Calculations on tetragonal C1 Li7 Pr2 [P4/nmm, no. 129] with r2SCAN+rVV10 yield a cell volume V of 463.0 Å³ and a number of atoms in the cell of 20. Calculations on LiAgCaBr4 [Imma] with r2SCAN+rVV10 yield a unit cell volume of 775.0 Å³ and a number of formula units Z of 4.